DFT results

Formula; Space group; Functional; Remark; Magnetic moment [μB per formula unit]
monoclinic Y3Np2O10; C2/m; r2SCAN meta-GGA; -; 3.0
tetragonal Mg2MnAu3Sb3; I-4m2; r2SCAN meta-GGA; -; 0.00
monoclinic CdZn2S3; Cc; r2SCAN+rVV10; -; 0.00
cubic LiAlMn4Se8; F-43m; DFT (PBEsol); not the ground state; 14.33